Calculated properties

According to r²SCAN + SOC, β′-As2Te3 (P21/m) (remark: The undoped crystal's own electrons and holes change the coefficient by 10 μV/K or more up to 10¹⁹ per cm³ at 600 K and up to 10²⁰ at 900 K, and the second set's often at heavier doping and lower temperature too. Those values, of which some even have their sign reversed, hang on the gap, and on giving electrons and holes the same relaxation time. r2SCAN usually makes a gap too narrow. In the DFT code and without spin-orbit coupling, HSE06 gives these bands a gap of 0.62 eV) has a undoped conductivity over relaxation time (third, 300 K) of 0.0056 ×10¹⁸ per Ω m s, a undoped conductivity over relaxation time (third, 600 K) of 0.31 ×10¹⁸ per Ω m s and a undoped conductivity over relaxation time (third, 900 K) of 1.5 ×10¹⁸ per Ω m s. According to r²SCAN + SOC, FeSi4P4 (P1) (remark: The undoped crystal's own electrons and holes change the coefficient by 10 μV/K or more up to 10¹⁸ per cm³ at 900 K, and the second set's often at heavier doping and lower temperature too. Those values hang on the gap, and on giving electrons and holes the same relaxation time. r2SCAN usually makes a gap too narrow. HSE06 gives these bands a gap of 1.76 eV) has a undoped conductivity over relaxation time (600 K) of 6.9e-05 ×10¹⁸ per Ω m s and a undoped conductivity over relaxation time (900 K) of 0.0082 ×10¹⁸ per Ω m s. At the HSE06 + SOC level, Ge2SeS (P21/m) shows a undoped conductivity over relaxation time (900 K) of 0.0016 ×10¹⁸ per Ω m s. At the r²SCAN + SOC level, IrSiTe (P21/c) (remark: The undoped crystal's own electrons and holes change the coefficient by 10 μV/K or more up to 10¹⁸ per cm³ at 900 K, and the second set's often at heavier doping and lower temperature too. Those values hang on the gap, and on giving electrons and holes the same relaxation time. r2SCAN usually makes a gap too narrow. HSE06 gives these bands a gap of 1.51 eV) shows a undoped conductivity over relaxation time (600 K) of 0.00025 ×10¹⁸ per Ω m s and a undoped conductivity over relaxation time (900 K) of 0.019 ×10¹⁸ per Ω m s. At the HSE06 + SOC level, Ni3InN (Pm-3m) shows a undoped conductivity over relaxation time (300 K) of 300 ×10¹⁸ per Ω m s, a undoped conductivity over relaxation time (600 K) of 300 ×10¹⁸ per Ω m s and a undoped conductivity over relaxation time (900 K) of 300 ×10¹⁸ per Ω m s. According to HSE06 + SOC, ordered CuIn0.5Ga0.5Te2 (I-42m) has a undoped conductivity over relaxation time (a, 300 K) of 8.7e-06 ×10¹⁸ per Ω m s, a undoped conductivity over relaxation time (a, 600 K) of 0.011 ×10¹⁸ per Ω m s, a undoped conductivity over relaxation time (a, 900 K) of 0.16 ×10¹⁸ per Ω m s, a undoped conductivity over relaxation time (c, 300 K) of 8.6e-06 ×10¹⁸ per Ω m s, a undoped conductivity over relaxation time (c, 600 K) of 0.010 ×10¹⁸ per Ω m s and a undoped conductivity over relaxation time (c, 900 K) of 0.14 ×10¹⁸ per Ω m s. According to r²SCAN + SOC, dysprosium oxytelluride (I4/mmm) has a undoped conductivity over relaxation time (900 K) of 0.0048 ×10¹⁸ per Ω m s. At the r²SCAN + SOC level, In5SnSb3Te (P1) (remark: The undoped crystal's own electrons and holes change the coefficient by 10 μV/K or more up to 10¹⁹ per cm³ at 300 K, up to 10¹⁹ at 600 K and up to 10²⁰ at 900 K, and the second set's often at heavier doping and lower temperature too. Those values, of which some even have their sign reversed, hang on the gap, and on giving electrons and holes the same relaxation time. r2SCAN usually makes a gap too narrow. HSE06 gives these bands a gap of 0.12 eV) shows a undoped conductivity over relaxation time (300 K) of 0.41 ×10¹⁸ per Ω m s, a undoped conductivity over relaxation time (600 K) of 1.1 ×10¹⁸ per Ω m s and a undoped conductivity over relaxation time (900 K) of 2.0 ×10¹⁸ per Ω m s.